Simulation summary

Crystal	Space group	Case	Method	Remark	Result
Ag₂CaTe₂	P3̄m1, trigonal	holes	r2SCAN with spin–orbit coupling	-	largest ratio of power factor to scattering time at 300 K 6.3 ×10¹⁰ W/(m K² s); largest ratio of power factor to scattering time at 600 K 18 ×10¹⁰ W/(m K² s); largest ratio of power factor to scattering time at 900 K 32 ×10¹⁰ W/(m K² s)
CaAg2Sn3	Immm	-	r2SCAN	-	nearest-neighbour spacing d(Ag–Ag) 2.74 Å; shortest Ag–Sn bond length 2.82 Å; shortest Ca–Ag bond length 3.26 Å
monolayer ZrSe3 on Pt(100)	-	-	r2SCAN+rVV10	the sheet didn't stay whole	unrelaxed W_sep 2.09 J/m2; vertical separation dz at the interface 2.26 Å; work function Φ of the contact 5.81 eV; vacuum level (VL) shift due to the added sheet -0.902 eV
C₁₂H₉Ag₃As₂N₂O₁₂	P1̄, triclinic	-	r2SCAN+rVV10	-	m* of holes at 2° from the a-axis 3.0 mₑ; effective mass of holes at 12° to the b-axis 17 mₑ
Al4SiO8	C2/m	-	HSE06	-	net magnetization 0.00 μB per atom
Fr₃HSe₂O₈	Cm, monoclinic	-	r2SCAN	-	shortest H–O bond length 1.05 Å; shortest Se–O bond length 1.62 Å; shortest Fr–O bond length 3.16 Å
ZrRuRhGa	F-43m	-	LDA	-	electronic density of states near the Fermi level (within about 0.2 eV) 0.100 states/eV per atom
Bi₄Pb₄Se₅Te₅	Pm, monoclinic	(001) biaxial strain, ε = +0.8%	rev-vdW-DF2	-	cell volume per atom 32.0 Å³/atom
GaNi₂S₃	Cc, monoclinic	-	r2SCAN+U and PBEsol+U	signs depend on the cell's orientation	piezoelectric tensor component e31 0.12 C m⁻²; piezoelectric tensor component e32 0.06 C m⁻²; piezoelectric tensor component e33 0.23 C m⁻²; piezoelectric tensor component e35 -0.01 C m⁻²
HfHg₃Se₂Cl₆	P3̄m1, trigonal	-	r2SCAN+rVV10	-	effective mass of electrons in the (001) plane 0.79 mₑ; electron effective mass along [001] 1.8 mₑ
BaCuSe₂O₆	Pmn2₁, orthorhombic	-	HSE06	-	computed smallest direct gap 3.80 eV
Ge2TeSe	R3m	Ge vacancy, site 3a at 0 0 0.17	HSE06	-	acceptor ionization energy (0/-) 0.01 eV; (0/-) defect level below the bottom of the conduction band 0.44 eV; (-/2-) defect level above the top of the valence band 0.04 eV; (-/2-) defect level below the bottom of the conduction band 0.41 eV
AlGa₁₂Zn₆	R3̄, rhombohedral	-	r2SCAN	-	optical dielectric constant (real part, 633 nm) -39; Im(ε) at 633 nm 27
Heusler SnZrPd₂	-	-	r2SCAN	-	peak center of the strongest Raman line 84 cm-1
Ga₂MgI₈	C2/m, monoclinic	-	r2SCAN+rVV10	-	energy above the convex hull 6 meV atom⁻¹; E_coh 2.50 eV per atom; density ρ 4.54 g cm⁻³; energy of formation including the spin-orbit interaction -0.709 eV per atom
Al₇CuCa₂	P4̄m2, tetragonal	-	r2SCAN	-	stiffness coefficient c11 106 GPa; stiffness coefficient c12 43.2 GPa; stiffness coefficient c13 35.5 GPa; stiffness coefficient c33 151 GPa; stiffness coefficient c44 43.7 GPa; stiffness coefficient c66 36.6 GPa
Ge₂O₃	R3̄, rhombohedral	mobile electrons	HSE06 with spin–orbit coupling	-	Seebeck coefficient S at T = 300 K and doping concentration 1e+18 cm⁻³ -677 uV/K; Seebeck coefficient S at T = 300 K and doping concentration 1e+19 cm⁻³ -478 uV/K; Seebeck coefficient S at T = 300 K and doping concentration 1e+20 cm⁻³ -281 uV/K; Seebeck coefficient S at T = 300 K and doping concentration 1e+21 cm⁻³ -96 uV/K
Rb2Pt3S4	Fmmm	neutral H interstitial, 36-atom cell	OFR2	-	M_tot per cell 1 μ_B; max. atomic spin moment ms 0.349 μ_B
C₁₄H₈Se₂	P2₁/c, monoclinic	-	DD-r2SCANH	-	computed bandgap 4.36 eV
hexagonal boron nitride	-	complex formed by a substitutional C impurity at the B site and a substitutional C impurity at the N site (CB–CN)	HSE06	-	complex binding energy (C_B (q = +1) + C_N (q = 0) ⇌ (C_B-C_N) (q = +1), energy released on pairing) 1.01 eV; complex binding energy (C_B (q = +1) + C_N (q = -1) ⇌ (C_B-C_N) (q = 0), energy released on pairing) 2.87 eV; complex binding energy (C_B (q = 0) + C_N (q = -1) ⇌ (C_B-C_N) (q = -1), energy released on pairing) 1.16 eV
YAlO3	Pnma	interstitial Al	HSE06	further charges may be stable	(3+/2+) defect level above the top of the valence band 4.72 eV; (3+/2+) defect level below the bottom of the conduction band 2.71 eV; (2+/+) defect level above the top of the valence band 4.81 eV; (2+/+) defect level below the bottom of the conduction band 2.62 eV
Zn3P2S8	P-4n2	electrons	r2SCAN with spin–orbit coupling	-	largest ratio of power factor to scattering time at 300 K 5.5 ×10¹⁰ W/(m K² s); largest ratio of power factor to scattering time at 600 K 13 ×10¹⁰ W/(m K² s); largest ratio of power factor to scattering time at 900 K 20 ×10¹⁰ W/(m K² s)
Al₃Pd₄Mg₂	C2/m, monoclinic	-	r2SCAN	-	density of states at the Fermi level 0.32 per eV per atom
Co6HfZr2Si6	C2/m	+3.6% shear strain between [010] and [001]	PBEsol	-	electronic density of states near the Fermi level (within about 0.4 eV) 0.578 states/eV per atom; energy difference ΔE with respect to the unstrained lattice 7.600 meV atom⁻¹; σ_shear 5.145 GPa